When hexagonal La2ScFeO6 [#187] is calculated with PBE (remark: not the ground state), the unit-cell volume (10 atoms) is 148.3 Å³.

When rhombohedral KRbSn2O3 [#166] is calculated with SevenNet-0+D3(BJ) (machine-learned potential), the unit-cell volume (hexagonal axes) is 467.9 Å³ and the number of formula units Z is 3.

We ran PBE on cubic Al [#225] and found that its unit-cell volume is 65.80 Å³ and its number of atoms in the cell is 4.

We ran PBEsol on monoclinic SrCa3Mg2Se6 [#5] and found that its unit-cell volume is 585.5 Å³ and its number of formula units Z is 2.